First-principles data

At the r²SCAN level, TiPtSi in F-43m (temperature: 300) shows a τ_4ph⁻¹/τ_tot⁻¹ for heat-carrying modes (r2SCAN-BTE, T = 300 K) of 3 %, a phonon mean free path at which the normalized cumulative κL reaches 0.5 (BTE with r2SCAN, T = 300 K) of 108.9 nm and a lattice thermal conductivity enhancement on isotopic purification at 300 K (r2SCAN) of 4.6 %.